Computed values

r2SCAN+rVV10 gives MnP2S6 (C2) (remark: may be too low, without LO-TO splitting) a highest phonon frequency of 594 cm-1.
DFT-r2SCAN gives Na2CeCdO4 (P2/m) a highest phonon frequency of 550 cm-1, a highest longitudinal phonon frequency at gamma of 550 cm-1, a mean phonon frequency of 248 cm-1, a Debye temperature of the mean phonon frequency of 476 K, a widest phonon gap of 0 cm-1 and a zero point energy of 46.1 meV/atom.
DFT-r2SCAN predicts that alpha-KB3H8 has a highest phonon frequency of 2562 cm-1, a highest longitudinal phonon frequency at gamma of 2561 cm-1, a mean phonon frequency of 1054 cm-1, a Debye temperature of the mean phonon frequency of 2021 K, a widest phonon gap of 808 cm-1 and a zero point energy of 195.9 meV/atom.
r2SCAN+U gives NiRhTaO6 (P42nm) a highest phonon frequency of 819 cm-1, a mean phonon frequency of 374 cm-1, a Debye temperature of the mean phonon frequency of 717 K, a widest phonon gap of 81 cm-1, a zero point energy of 69.5 meV/atom and an isochoric specific heat at 298 K of 0.384 J/(g K).